Calculated properties

With optB86b-vdW, we obtain for 1T-palladium diselenide a unit-cell volume of 59.61 Å³, a number of formula units Z of 1 and a volume per atom of 19.87 Å³.

With hybrid DFT (HSE06), we obtain for In₈IrCu₃ (space group Pm3̄m) a volume of the unit cell of 255.8 Å³ and a number of atoms in the cell of 12.

Calculations on GeSc₂Se₂Te₂ (space group I4̄m2) with SevenNet-0 (machine-learned potential) yield a conventional cell volume (Z = 2) of 372.8 Å³ and a volume per atom of 26.63 Å³.

With DFT (r2SCAN), we obtain for RhSrGeSi₂ (space group I4mm) a volume of the conventional unit cell of 187.3 Å³ and a number of formula units Z of 2.

With SevenNet-l3i5 (machine-learned potential), we obtain for Ni₃Fe₂Ge (space group P3̄m1) a unit cell volume of 140.5 Å³ and a number of formula units Z of 2.

With r2SCAN+U, we obtain for CrCuK₂F₆ (space group Fm3̄m) a unit cell volume of 543.2 Å³, a number of atoms in the cell of 40 and a volume per atom of 13.58 Å³.

Calculations on SnTiScN (space group P6̄m2) with rSCAN yield a cell volume of 124.3 Å³ and a number of formula units Z of 2.

Calculations on CuPdMnGe₂ (space group I4̄m2) with DFT (PBEsol) yield a unit cell volume (10 atoms) of 153.3 Å³.

With DFT (PBEsol), we obtain for CuTi₂ (space group Fmmm) a cell volume V (12 atoms) of 178.0 Å³.

Calculations on CaSrPI (space group P4/mmm) with DFT (PBEsol) yield a conventional cell volume of 120.0 Å³ and a number of formula units Z of 1.

With DFT-LDA, we obtain for Al₂GaIn₄As₇ (space group R3m) a conventional cell volume (hexagonal axes, 42 atoms) of 1072 Å³.

With DFT (PBE), we obtain for ZrSi₂O₆ (space group C2) a unit cell volume of 294.3 Å³ and a number of atoms in the cell of 18.